Computed values

1. cubic GdNi7O12 (Im-3): r2SCAN meta-GGA conventional cell volume 367.2 Å³, number of formula units Z 2, volume per atom 9.180 Å³
2. rhombohedral BiAs (R3m): DFT (PBEsol) unit-cell volume (hexagonal axes) 163.4 Å³, number of atoms in the cell 6
3. trigonal Sc3AsS2 (P-3m1): r2SCAN meta-GGA unit cell volume 111.7 Å³, number of atoms in the cell 6
4. Rb3NbTe4 (I-43m): BEEF-vdW cell volume V (Z = 2) 728.0 Å³
5. NbZrN2 (P-6m2): DFT (PBE) cell volume V 45.99 Å³, number of formula units Z 1
6. EuCdPH (R-3m): r2SCAN meta-GGA volume of the unit cell (hexagonal axes, Z = 6) 487.9 Å³, volume per atom 20.33 Å³
7. hexagonal CaHOBr (P6_3mc): HSEsol+SOC volume of the unit cell 134.6 Å³, number of formula units Z 2
8. orthorhombic Pt5Cu (Cmmm): DFT (PBEsol) unit cell volume 173.4 Å³, number of formula units Z 2
9. monoclinic In4NAs2Bi (Cm): PET-OMAD-S (machine-learned potential) volume of the unit cell (16 atoms) 426.9 Å³, volume per atom 26.68 Å³
10. tetragonal MoFe2ScN (P4/mmm): SevenNet-l3i5 (machine-learned potential) (remark: not the ground state) unit-cell volume 61.68 Å³, number of formula units Z 1
11. ScRhIn5 (P4/mmm): DFT (PBEsol) unit-cell volume (7 atoms) 149.1 Å³, volume per atom 21.30 Å³
12. monoclinic GaIn2B2As5 (Cm): DFT (PBEsol) volume of the conventional unit cell (20 atoms) 408.0 Å³
13. Zr2InN MAX phase: DFT-LDA unit cell volume 133.3 Å³, number of atoms in the cell 8
14. monoclinic MgLa2SiO6 (C2/m): MACE-MPA-0 (machine-learned potential) unit cell volume (20 atoms) 226.2 Å³
15. monoclinic In3N2P (Cm): DFT (PBE) volume of the unit cell 458.2 Å³, number of formula units Z 4
16. monoclinic SnGe2SiO8 (C2/m): MACE-MPA-0 (machine-learned potential) unit cell volume 238.0 Å³, number of formula units Z 2, volume per atom 9.918 Å³